DFT results

| Compound | Space group | Functional | Result |
|---|---|---|---|
| monoclinic Na2SnZrSe4 | P2/m | LDA | conventional cell volume (8 atoms) 188.7 Å³ |
| monoclinic Pt5Cu2 | C2/c | r2SCAN | volume of the unit cell (Z = 4) 402.6 Å³ |